First-principles data

Ba2Pd3Sn4Ge in P-4m2 by r²SCAN => ρ × λ (worst axis) 71.8 ×10⁻¹⁶ Ω m²